Computed values

Compound & Functional & Remark & ΔEv (film relative to the substrate) [eV] & ΔEc (film relative to the substrate) [eV] \\
\hline
SiC(110) (F-43m)/ZnSnAs2(110) heterojunction & r2SCAN+rVV10 with HSE06 band edges & - & -0.904 & 0.676 \\
BAs(110)/Ga2AsP(100) [zincblende (110)] heterojunction & r2SCAN+rVV10 with HSE06 band edges & - & 0.125 & 0.119 \\
Sr4As2O(001)/Cu3VSe4(100) heterojunction & r2SCAN+rVV10 with HSE06 band edges & - & 0.994 & 1.05 \\
CaMg2N2(0001)/hexagonal CuI(10-10) heterojunction & r2SCAN+rVV10 with HSE06 band edges & - & 0.329 & 1.04 \\
Pnma Sb2Se3(100) on Pm-3m KMnF3(110) & r2SCAN+rVV10 with HSE06 band edges & - & 0.90 & -2.84 \\
Fd-3m Si(100) on I-42d ZnGeAs2(100), fit 2 & HSE06 & this method missed its lab check & -0.54 & -0.46 \\
Ta2O5(100)/BaSb2O6(11-20) heterojunction, lattice match 2 & r2SCAN+rVV10 with HSE06 band edges & - & 0.933 & 0.754 \\
RbDyO2(10-14)/CuGaSe2(101) heterojunction & r2SCAN+rVV10 with HSE06 band edges & 4f levels left out & -1.03 & 2.65 \\
CaF2(111)/SiO2(110) (I-42d) heterojunction & r2SCAN+rVV10 with HSE06 band edges & - & -0.97 & 0.69 \\
Fm-3m NaCl(110) on P63/mmc MoTe2(0001) & r2SCAN+rVV10 with HSE06 band edges & - & -2.33 & 3.14 \\
Fm-3m YN(100) on P213 RuGe(100) & r2SCAN+rVV10 with HSE06 band edges & - & -0.625 & -0.110 \\
Ca2Ta2O7(100)/Ca4As2O(001) heterojunction & r2SCAN+rVV10 with HSE06 band edges & - & -2.17 & -0.319 \\
P42/mnm SnO2(101) on R3m KBrO3(11-20) & r2SCAN+rVV10 with HSE06 band edges & - & 0.191 & -1.74 \\
Sb2Se3(100)/Rb2PtCl6(110) heterojunction & r2SCAN+rVV10 with HSE06 band edges & - & 2.26 & 0.58 \\
LaRhO3(100)/cubic GaN(110) heterojunction & r2SCAN+rVV10 with HSE06 band edges & - & 0.18 & -0.68 \\
F-43m CdS(100) on C2/m Ga4GeO8(001), fit 2 & r2SCAN+rVV10 with HSE06 band edges & - & 1.33 & -0.809 \\